DFT results

formula, space group, theory, remark, result
Zr5Ge2As2, Cmce, DFT-r2SCAN, -, total spin moment 0.00 μB per formula unit
strontium mercury cadmium sulfide (Sr7Hg8CdS16), P-1, HSEsol, -, total magnetic moment 0.00 μB per formula unit
ZrTi2Ni, Cmcm, DFT-r2SCAN, -, net moment per formula unit 0.00 μB
T′-PdLa2O4, I4/mmm, DFT-r2SCAN, -, total magnetic moment 0.00 μB per formula unit
UWB2, Pnma, DFT-r2SCAN, -, net magnetic moment 0.00 μB/formula unit
chromium nickel antimonide (Cr3NiSb4), P-3m1, DFT (LDA), -, total spin moment 8.18 μB/formula unit
Y12Al7P, I4/mcm, DFT-r2SCAN, -, magnetic moment 1.16 μB per formula unit
RbMnBiCl6, P312, DFT (LDA), another spin order may be lower, M_tot 5.00 μB per formula unit
intermetallic PdFe, Pm-3m, DFT-PBE, not the ground state, magnetic moment per formula unit 3.41 μB
nickel manganese oxide (Ni18MnO20), I4/mmm, r²SCAN+U, -, magnetic moment 3.00 μB/formula unit
AgPdS2O8, P-1, DFT-r2SCAN, -, total magnetic moment per formula unit 0.00 μB
cesium platinum oxide (CsPt2O3), R-3m, r²SCAN+rVV10, -, magnetic moment per formula unit 0.00 μB